{"compound": "alpha-germanium(II) telluride", "method": "PET-OMAD-S (machine-learned potential)", "cell volume (hexagonal axes) [Å³]": 156.6, "number of atoms in the cell": 6, "volume per atom [Å³]": 26.11}